formula & symmetry & theory & remark & result \\
\hline
K$_3$SbS$_4$ & I-43m & HSEsol & - & magnetic moment 0.00 μB per formula unit \\
VPb2I6 & C2/m & LDA & another spin order may be lower & net magnetisation 3.00 μB per formula unit \\
PdCrO$_2$ delafossite & - & PBE0 & in its own antiferromagnetic order & magnetic moment 0.00 μB/formula unit \\
HfTa2C3 & Pmmn & r²SCAN & - & magnetic moment 0.00 μB/formula unit \\
Cu$_2$ZnGeTe$_3$Se & Cm & HSE06+D3 & - & total magnetic moment 0.00 μB/formula unit \\
Sr2MnNiO6 & P4/mmm & HSEsol & doubtful; another spin order may be lower & magnetic moment per formula unit 3.73 μB \\
TiCr2AlC2 & P63/mmc & r²SCAN & other calculations of this phase find no net moment & magnetic moment 3.66 μB per formula unit \\
Ba$_2$Pt & R-3m & r²SCAN & - & total spin moment 0.00 μB per formula unit \\
Fe$_5$CoNi$_4$ & P4/mmm & HSE12s & another spin order may be lower & total magnetic moment per formula unit 21.66 μB \\
MgTi$_4$O$_8$ & F-43m & r²SCAN & the magnetic order is undecided & magnetic moment 0.00 μB/formula unit \\
RbFeCrS$_3$ & P2$_1$/m & r²SCAN & - & magnetic moment per formula unit 1.00 μB \\
TlInS$_2$-II & - & PBEsol & - & net magnetic moment 0.00 μB per formula unit \\
Zn2GaO2N & R3m & HSE06 & - & total spin moment 0.00 μB per formula unit \\
BaSO4 & P42/mcm & r²SCAN & - & total spin moment 0.00 μB/formula unit \\
Ti$_4$C & C2/m & r²SCAN & the magnetic order is undecided & magnetic moment 0.00 μB/formula unit \\
Cu$_6$PtO$_8$ & Immm & r2SCAN+U & - & total magnetic moment per formula unit 0.00 μB \\